Calculated properties

Holes in the valence band of Cs2Pd3S4 (space group Fmmm) was studied in r2SCAN+SOC (remark: The undoped crystal's own electrons and holes change the coefficient by 10 μV/K or more up to 10¹⁸ per cm³ at 900 K, and the second set's often at heavier doping and lower temperature too. Those values hang on the gap, and on giving electrons and holes the same relaxation time. r2SCAN usually makes a gap too narrow. HSE06 gives these bands a gap of 2.35 eV), where its largest ratio of power factor to scattering time at room temperature equals 7.4 ×10¹⁰ W/(m K² s), its largest ratio of power factor to scattering time at 600 K equals 10 ×10¹⁰ W/(m K² s) and its largest ratio of power factor to scattering time at 900 K equals 11 ×10¹⁰ W/(m K² s). Electrons in TiSn4O10 (space group P-1) was studied in r2SCAN+SOC, where its largest ratio of power factor to scattering time at room temperature equals 5.5 ×10¹⁰ W/(m K² s), its largest ratio of power factor to scattering time at 600 K equals 7.4 ×10¹⁰ W/(m K² s) and its largest ratio of power factor to scattering time at 900 K equals 7.7 ×10¹⁰ W/(m K² s). Within HSE06+SOC, holes in the valence band of wurtzite zinc telluride (space group P63mc) is found to have a largest ratio of power factor to scattering time at room temperature of 4.7 ×10¹⁰ W/(m K² s), a largest ratio of power factor to scattering time at 600 K of 14 ×10¹⁰ W/(m K² s) and a largest ratio of power factor to scattering time at 900 K of 25 ×10¹⁰ W/(m K² s). Holes in AgTaS3 (space group Cmcm) was studied in HSE06+SOC, where its largest ratio of power factor to scattering time at room temperature equals 4.0 ×10¹⁰ W/(m K² s), its largest ratio of power factor to scattering time at 600 K equals 11 ×10¹⁰ W/(m K² s) and its largest ratio of power factor to scattering time at 900 K equals 20 ×10¹⁰ W/(m K² s). Conduction-band electrons in La2(CN2)NCl (space group Cmmm) was studied in r2SCAN+SOC, where its maximum PF/τ at room temperature with a Seebeck coefficient of at least 100 μV/K in magnitude equals 4.7 ×10¹⁰ W/(m K² s). Within HSE06+SOC, holes in the valence band of AgZnGaSe3 (space group Cm) is found to have a largest ratio of power factor to scattering time at room temperature of 13 ×10¹⁰ W/(m K² s), a largest ratio of power factor to scattering time at 600 K of 24 ×10¹⁰ W/(m K² s) and a largest ratio of power factor to scattering time at 900 K of 33 ×10¹⁰ W/(m K² s). Electrons in NbSe2Cl2 (space group P-1) was studied in r2SCAN+SOC (remark: The undoped crystal's own electrons and holes change the coefficient by 10 μV/K or more up to 10¹⁸ per cm³ at 900 K, and the second set's often at heavier doping and lower temperature too. Those values hang on the gap, and on giving electrons and holes the same relaxation time. r2SCAN usually makes a gap too narrow. HSE06 gives these bands a gap of 1.87 eV), where its largest ratio of power factor to scattering time at room temperature equals 17 ×10¹⁰ W/(m K² s), its largest ratio of power factor to scattering time at 600 K equals 27 ×10¹⁰ W/(m K² s) and its largest ratio of power factor to scattering time at 900 K equals 28 ×10¹⁰ W/(m K² s). Within HSE06, holes in Hf7TiO16 (space group P-1) is found to have a largest ratio of power factor to scattering time at room temperature of 13 ×10¹⁰ W/(m K² s), a largest ratio of power factor to scattering time at 600 K of 21 ×10¹⁰ W/(m K² s) and a largest ratio of power factor to scattering time at 900 K of 26 ×10¹⁰ W/(m K² s). Holes in Ca2Ge7O16 (space group P-4b2) was studied in HSE06+SOC (remark: The holes are so heavy that they may hop rather than move in bands, which the calculation assumes), where its largest ratio of power factor to scattering time at room temperature equals 6.2 ×10¹⁰ W/(m K² s), its largest ratio of power factor to scattering time at 600 K equals 9.9 ×10¹⁰ W/(m K² s) and its largest ratio of power factor to scattering time at 900 K equals 11 ×10¹⁰ W/(m K² s). Within HSE06+SOC, conduction-band electrons in Cu2HgSnSe3S (space group Cm) is found to have a maximum PF/τ at 600 K with a Seebeck coefficient of at least 100 μV/K in magnitude of 2.9 ×10¹⁰ W/(m K² s) and a maximum PF/τ at 900 K with a Seebeck coefficient of at least 100 μV/K in magnitude of 5.8 ×10¹⁰ W/(m K² s). Conduction-band electrons in MgTe (magnesium telluride) (space group F-43m) was studied in HSE06+SOC, where its largest ratio of power factor to scattering time at room temperature equals 6.8 ×10¹⁰ W/(m K² s), its largest ratio of power factor to scattering time at 600 K equals 23 ×10¹⁰ W/(m K² s) and its largest ratio of power factor to scattering time at 900 K equals 50 ×10¹⁰ W/(m K² s). Conduction-band electrons in WC-type niobium nitride was studied in HSE06+SOC, where its largest ratio of power factor to scattering time at room temperature equals 1.7 ×10¹⁰ W/(m K² s), its largest ratio of power factor to scattering time at 600 K equals 6.4 ×10¹⁰ W/(m K² s) and its largest ratio of power factor to scattering time at 900 K equals 12 ×10¹⁰ W/(m K² s). Within r2SCAN+SOC, holes in the valence band of BaCuScS3 (space group Cmcm) (remark: The undoped crystal's own electrons and holes change the coefficient by 10 μV/K or more up to 10¹⁸ per cm³ at 900 K, and the second set's often at heavier doping and lower temperature too. Those values hang on the gap, and on giving electrons and holes the same relaxation time. r2SCAN usually makes a gap too narrow. HSE06 gives these bands a gap of 1.76 eV) is found to have a largest ratio of power factor to scattering time at room temperature of 7.1 ×10¹⁰ W/(m K² s), a largest ratio of power factor to scattering time at 600 K of 19 ×10¹⁰ W/(m K² s) and a largest ratio of power factor to scattering time at 900 K of 30 ×10¹⁰ W/(m K² s). Within r2SCAN+SOC, conduction-band electrons in AgGe2As3 (space group Cc) (remark: The undoped crystal's own electrons and holes change the coefficient by 10 μV/K or more up to 10²⁰ per cm³ at 300 K, up to 10²⁰ at 600 K and up to 10²⁰ at 900 K, and the second set's often at heavier doping and lower temperature too. Those values, of which some even have their sign reversed, hang on the overlap, and on giving electrons and holes the same relaxation time. r2SCAN can close a real gap. HSE06 gives these bands no gap) is found to have a largest ratio of power factor to scattering time at room temperature of 6.9 ×10¹⁰ W/(m K² s), a largest ratio of power factor to scattering time at 600 K of 21 ×10¹⁰ W/(m K² s) and a largest ratio of power factor to scattering time at 900 K of 34 ×10¹⁰ W/(m K² s). Holes in BaZnBi2 (space group I4/mmm) was studied in HSE06+SOC, where its largest ratio of power factor to scattering time at room temperature equals 14 ×10¹⁰ W/(m K² s), its largest ratio of power factor to scattering time at 600 K equals 25 ×10¹⁰ W/(m K² s) and its largest ratio of power factor to scattering time at 900 K equals 24 ×10¹⁰ W/(m K² s). Within HSE06+SOC, conduction-band electrons in Cd3O2S (space group Cc) is found to have a largest ratio of power factor to scattering time at room temperature of 1.5 ×10¹⁰ W/(m K² s), a largest ratio of power factor to scattering time at 600 K of 4.3 ×10¹⁰ W/(m K² s) and a largest ratio of power factor to scattering time at 900 K of 7.7 ×10¹⁰ W/(m K² s). Holes in the valence band of MgSiF6 (magnesium fluorosilicate) (space group R-3) was studied in r2SCAN+SOC (remark: The holes are so heavy that they may hop rather than move in bands, which the calculation assumes), where its largest ratio of power factor to scattering time at room temperature equals 18 ×10¹⁰ W/(m K² s), its largest ratio of power factor to scattering time at 600 K equals 20 ×10¹⁰ W/(m K² s) and its largest ratio of power factor to scattering time at 900 K equals 18 ×10¹⁰ W/(m K² s). Within HSE06+SOC, conduction-band electrons in Ba3BN3 (space group P4/mmm) is found to have a largest ratio of power factor to scattering time at room temperature of 7.2 ×10¹⁰ W/(m K² s), a largest ratio of power factor to scattering time at 600 K of 24 ×10¹⁰ W/(m K² s) and a largest ratio of power factor to scattering time at 900 K of 48 ×10¹⁰ W/(m K² s). Within r2SCAN+SOC, conduction-band electrons in RbGaH2AsO4F3 (space group C2/c) is found to have a largest ratio of power factor to scattering time at room temperature of 3.1 ×10¹⁰ W/(m K² s), a largest ratio of power factor to scattering time at 600 K of 8.4 ×10¹⁰ W/(m K² s) and a largest ratio of power factor to scattering time at 900 K of 15 ×10¹⁰ W/(m K² s). Within r2SCAN+SOC, holes in the valence band of HfSn2F8 (space group C2/m) is found to have a maximum PF/τ at room temperature with a Seebeck coefficient of at least 100 μV/K in magnitude of 6.9 ×10¹⁰ W/(m K² s). Conduction-band electrons in LiSbF4 (lithium tetrafluoroantimonate) (space group P213) was studied in r2SCAN+SOC, where its largest ratio of power factor to scattering time at room temperature equals 16 ×10¹⁰ W/(m K² s), its largest ratio of power factor to scattering time at 600 K equals 18 ×10¹⁰ W/(m K² s) and its largest ratio of power factor to scattering time at 900 K equals 16 ×10¹⁰ W/(m K² s). Within HSE06+SOC, holes in the valence band of Ca2CdAs2 (space group Cmc21) is found to have a maximum PF/τ at room temperature with a Seebeck coefficient of at least 100 μV/K in magnitude of 4.7 ×10¹⁰ W/(m K² s) and a maximum PF/τ at 600 K with a Seebeck coefficient of at least 100 μV/K in magnitude of 14 ×10¹⁰ W/(m K² s). Within HSE06+SOC, holes in the valence band of Si3As4 (space group P-43m) is found to have a largest ratio of power factor to scattering time at room temperature of 38 ×10¹⁰ W/(m K² s), a largest ratio of power factor to scattering time at 600 K of 88 ×10¹⁰ W/(m K² s) and a largest ratio of power factor to scattering time at 900 K of 150 ×10¹⁰ W/(m K² s). Within HSE06+SOC, holes in the valence band of C26H32N4O8Zn (space group P-1) (remark: The holes are so heavy that they may hop rather than move in bands, which the calculation assumes) is found to have a largest ratio of power factor to scattering time at room temperature of 1.7 ×10¹⁰ W/(m K² s), a largest ratio of power factor to scattering time at 600 K of 0.97 ×10¹⁰ W/(m K² s) and a largest ratio of power factor to scattering time at 900 K of 0.68 ×10¹⁰ W/(m K² s). Within r2SCAN+SOC, conduction-band electrons in AlNbO4 (aluminum niobate) (space group C2/m) is found to have a largest ratio of power factor to scattering time at room temperature of 7.5 ×10¹⁰ W/(m K² s), a largest ratio of power factor to scattering time at 600 K of 18 ×10¹⁰ W/(m K² s) and a largest ratio of power factor to scattering time at 900 K of 24 ×10¹⁰ W/(m K² s). Holes in the valence band of NH4Ge3O4(BO4) (space group P-1) was studied in HSE06+SOC (remark: The holes are so heavy that they may hop rather than move in bands, which the calculation assumes), where its largest ratio of power factor to scattering time at room temperature equals 2.3 ×10¹⁰ W/(m K² s), its largest ratio of power factor to scattering time at 600 K equals 1.7 ×10¹⁰ W/(m K² s) and its largest ratio of power factor to scattering time at 900 K equals 1.5 ×10¹⁰ W/(m K² s). Within HSE06+SOC, holes in the valence band of Cu2ZnSiTeSe3 (space group Cm) is found to have a maximum PF/τ at room temperature with a Seebeck coefficient of at least 100 μV/K in magnitude of 5.2 ×10¹⁰ W/(m K² s). Electrons in diamond-cubic Ge (space group Fd-3m) was studied in HSE06+SOC, where its largest ratio of power factor to scattering time at room temperature equals 16 ×10¹⁰ W/(m K² s), its largest ratio of power factor to scattering time at 600 K equals 60 ×10¹⁰ W/(m K² s) and its largest ratio of power factor to scattering time at 900 K equals 120 ×10¹⁰ W/(m K² s). Holes in the valence band of K2SrBe2F8 (space group R-3m) was studied in HSE06+SOC (remark: The holes are so heavy that they may hop rather than move in bands, which the calculation assumes), where its largest ratio of power factor to scattering time at room temperature equals 7.7 ×10¹⁰ W/(m K² s), its largest ratio of power factor to scattering time at 600 K equals 8.6 ×10¹⁰ W/(m K² s) and its largest ratio of power factor to scattering time at 900 K equals 9.3 ×10¹⁰ W/(m K² s). Electrons in TiAsTe (space group Immm) was studied in HSE06+SOC, where its largest ratio of power factor to scattering time at room temperature equals 7.4 ×10¹⁰ W/(m K² s), its largest ratio of power factor to scattering time at 600 K equals 24 ×10¹⁰ W/(m K² s) and its largest ratio of power factor to scattering time at 900 K equals 40 ×10¹⁰ W/(m K² s). Holes in Ca3(AsO4)2 (space group R-3m) was studied in HSE06+SOC, where its largest ratio of power factor to scattering time at room temperature equals 19 ×10¹⁰ W/(m K² s), its largest ratio of power factor to scattering time at 600 K equals 35 ×10¹⁰ W/(m K² s) and its largest ratio of power factor to scattering time at 900 K equals 42 ×10¹⁰ W/(m K² s). Conduction-band electrons in Ba5OSe4 (space group I4) was studied in r2SCAN+SOC, where its largest ratio of power factor to scattering time at room temperature equals 10 ×10¹⁰ W/(m K² s), its largest ratio of power factor to scattering time at 600 K equals 24 ×10¹⁰ W/(m K² s) and its largest ratio of power factor to scattering time at 900 K equals 38 ×10¹⁰ W/(m K² s).